Q: What does DFT (r2SCAN) give for ZnTe (zinc telluride) [P6422, no. 181]?
A: The unit-cell volume is 154.0 Å³, the number of atoms in the cell is 6 and the volume per atom is 25.67 Å³.

Task: estimate the rigid-ion Morse (force field) result for zinc aluminate spinel.
Answer: unit-cell volume (56 atoms) 522.1 Å³